DFT results

Crystal & Space group & Functional & Energy separation between the two highest valence bands [eV] \\
\hline
BaYAuTe3 & P21/m & r²SCAN+rVV10 & 0.28 \\
BaAs & C2/m & r²SCAN+rVV10 & 1.08 \\
Na2SbF5 & P212121 & r2SCAN & 0.00 \\
GaTaO4 & C2/m & r2SCAN & 0.02 \\
C10H10N4 & P-1 & r²SCAN+rVV10 & 0.10 \\
CaCu2O4 & I41/amd & r2SCAN & 0.06 \\
CsScH2As2O8 & P-1 & r2SCAN & 0.00 \\
C11H8Cl2N2OS & P-1 & r²SCAN+rVV10 & 0.08 \\
CsAcPtO3 & C2/m & r2SCAN & 0.35 \\
WMoSe3S & P-6m2 & r²SCAN+rVV10 & 0.00 \\
BaLu2Se4 & Pnma & r²SCAN+rVV10 & 0.04 \\
Sn4OSe3 & Pmn21 & r²SCAN+rVV10 & 0.00 \\
CsRbGeSe2S & C2/m & r²SCAN+rVV10 & 0.05 \\
Kurrol's salt (NaPO3) & P21/c & r2SCAN & 0.00 \\
C4H10ClN & Pnma & r²SCAN+rVV10 & 0.00 \\
LiBiPt2O4 & P4/nmm & r2SCAN & 0.73 \\
SbS2 & P21 & r²SCAN+rVV10 & 0.08 \\
Ba3Te2O9 & R-3c & r2SCAN & 0.11 \\
Mg2HgCdS4 & I-42m & r2SCAN & 0.00 \\
SrHfTeO6 & P-31c & r2SCAN & 0.00 \\
LiTaTe3O12 & P1 & r2SCAN & 0.01 \\
Tl2AcScTe4 & P2/m & r²SCAN+rVV10 & 0.87 \\
C13H11N3OS & P-1 & r²SCAN+rVV10 & 0.11 \\
SrYGaS4 & P21/m & r2SCAN & 0.38 \\
TlNbWO6 & Imma & r2SCAN & 0.00 \\
RbCaCuCl4 & P21/m & r²SCAN+rVV10 & 0.04 \\
Cs3La2TbS6 & C2/m & r²SCAN+rVV10 & 0.00 \\
Rb2LaYSe4 & P2/m & r²SCAN+rVV10 & 0.00 \\
Li2(SH)(SeH) & Pm & r2SCAN & 0.35 \\
AtCl3 & Cmc21 & r²SCAN+rVV10 & 0.81 \\
Sr(AsF6)2 & Pm-3m & r2SCAN & 0.06 \\
Na2AcIO6 & P21/c & r2SCAN & 0.00 \\